Simulation summary

Task: estimate the DFT (PBEsol) result for Ru4CuAl5 [P-6m2].
Answer: bulk modulus K 181 GPa

Q: What does DFT (r2SCAN) give for UCoSn [P-62m]?
A: The bulk modulus K is 108 GPa.